Q: What does r2SCAN give for orthorhombic Ga4CO4 (space group Cmc21)?
A: The rms displacement along one axis at 298 K (Ga) is 0.070 Å, the rms displacement along one axis at 298 K (C) is 0.071 Å and the rms displacement along one axis at 298 K (O) is 0.089 Å.

Q: What does r2SCAN+rVV10 give for tetragonal Rb3KS2 (space group P-4m2)?
A: The rms displacement along one axis at 298 K (Rb) is 0.158 Å, the rms displacement along one axis at 298 K (K) is 0.166 Å and the rms displacement along one axis at 298 K (S) is 0.147 Å.

Q: What does r2SCAN give for orthorhombic Mn3B4 (space group Immm)?
A: The rms displacement along one axis at 298 K (Mn) is 0.053 Å and the rms displacement along one axis at 298 K (B) is 0.062 Å.

Task: estimate the r2SCAN result for trigonal BaPdTeO6 (space group P312).
Answer: rms displacement along one axis at 298 K (Ba) 0.092 Å, rms displacement along one axis at 298 K (Pd) 0.068 Å, rms displacement along one axis at 298 K (Te) 0.068 Å and rms displacement along one axis at 298 K (O) 0.093 Å

Q: What does r2SCAN give for tetragonal SrMn2AsP (space group I4mm)?
A: The rms displacement along one axis at 298 K (Sr) is 0.117 Å, the rms displacement along one axis at 298 K (Mn) is 0.094 Å, the rms displacement along one axis at 298 K (As) is 0.094 Å and the rms displacement along one axis at 298 K (P) is 0.095 Å.

Q: What does r2SCAN give for behoite (Be(OH)2)?
A: The rms displacement along one axis at 298 K (Be) is 0.084 Å, the rms displacement along one axis at 298 K (O) is 0.090 Å and the rms displacement along one axis at 298 K (H) is 0.145 Å.

Q: What does r2SCAN give for monoclinic Cu2HgGeSe3S (space group Cm)?
A: The rms displacement along one axis at 298 K (Cu) is 0.138 Å, the rms displacement along one axis at 298 K (Hg) is 0.153 Å, the rms displacement along one axis at 298 K (Ge) is 0.097 Å, the rms displacement along one axis at 298 K (Se) is 0.107 Å and the rms displacement along one axis at 298 K (S) is 0.107 Å.

Q: What does r2SCAN give for rhombohedral Cu2MgCr4S8 (space group R-3m)?
A: The rms displacement along one axis at 298 K (Cu) is 0.120 Å, the rms displacement along one axis at 298 K (Mg) is 0.098 Å, the rms displacement along one axis at 298 K (Cr) is 0.071 Å and the rms displacement along one axis at 298 K (S) is 0.076 Å.

Task: estimate the r2SCAN result for Sr2AgPtO6 (space group P21/c).
Answer: rms displacement along one axis at 298 K (Ag) 0.078 Å, rms displacement along one axis at 298 K (Sr) 0.094 Å, rms displacement along one axis at 298 K (Pt) 0.069 Å and rms displacement along one axis at 298 K (O) 0.102 Å

Q: What does r2SCAN give for orthorhombic CuCo3Sn2S8 (space group Imm2)?
A: The rms displacement along one axis at 298 K (Cu) is 0.104 Å, the rms displacement along one axis at 298 K (Co) is 0.075 Å, the rms displacement along one axis at 298 K (Sn) is 0.079 Å and the rms displacement along one axis at 298 K (S) is 0.077 Å.